First-principles data

| Crystal | Symmetry | Functional | Result |
|---|---|---|---|
| ScBiO₄ | Cmmm | SCAN | volume of the conventional unit cell 155.0 Å³; number of formula units Z 2 |
| Ti₅TaIn₄ | P4/mmm | PBEsol | volume of the conventional unit cell 183.0 Å³; number of formula units Z 1; volume per atom 18.30 Å³ |
| TaCr₂B₄ | Immm | r2SCAN | volume of the conventional unit cell (Z = 2) 122.0 Å³ |
| HfNb3Se2 | P4mm | r2SCAN+rVV10 | volume of the conventional unit cell (Z = 1) 117.4 Å³ |
| Li₃Nd₂HoS₆ | C2/m | r2SCAN | volume of the conventional unit cell (24 atoms) 517.2 Å³; volume per atom 21.55 Å³ |
| BaW₆Te₆ | P-6 | r2SCAN+rVV10 | volume of the conventional unit cell 357.9 Å³; number of formula units Z 1 |
| NiScSe | P2/m | r2SCAN+rVV10 | volume of the conventional unit cell 1391 Å³; number of formula units Z 26 |
| calcium diselenite | C2/c | r2SCAN+D3(BJ) | volume of the conventional unit cell 495.8 Å³; number of formula units Z 4 |
| CsCoRuP₂ | I-4m2 | r2SCAN | volume of the conventional unit cell 213.7 Å³; number of formula units Z 2 |
| Ca₅V₃O₁₃ | P-6 | r2SCAN+rVV10 | volume of the conventional unit cell (Z = 2) 579.2 Å³ |
| Li2MgSi | F-43m | r2SCAN | volume of the conventional unit cell 254.9 Å³; number of atoms in the cell 16; volume per atom 15.93 Å³ |
| MgAs₂Te₄ | R-3m | vdW-DF-cx | volume of the conventional unit cell (hexagonal axes, Z = 3) 572.2 Å³ |
| NbTiCSi | R3m | r2SCAN | volume of the conventional unit cell (hexagonal axes, Z = 3) 163.2 Å³; volume per atom 13.60 Å³ |
| HfTa₂Mo₃C₆ | Pm | PBE | volume of the conventional unit cell (12 atoms) 132.2 Å³; volume per atom 11.01 Å³ |
| RbCaAs | P4/nmm | PET-MAD-S 1.6 (machine-learned potential) | volume of the conventional unit cell (Z = 2) 209.9 Å³ |
| BaSrHf₂O₆ | Fm-3m | LDA | volume of the conventional unit cell 542.0 Å³; number of formula units Z 4 |